HoNiGa2 in Cmcm | r²SCAN | unit cell volume 268.3 Å³ | number of atoms in the cell 16 | volume per atom 16.77 Å³
PtCu2Al in F-43m | HSE | unit-cell volume (16 atoms) 212.1 Å³
Ti2N2IBr in Pmm2 | SevenNet-0+D3(BJ) (machine-learned potential) | unit-cell volume 114.2 Å³ | number of formula units Z 1
GaAl2N3 in R3 | PET-OMAD-S+D3(BJ) (machine-learned potential) | volume of the conventional unit cell (hexagonal axes) 381.1 Å³ | number of formula units Z 6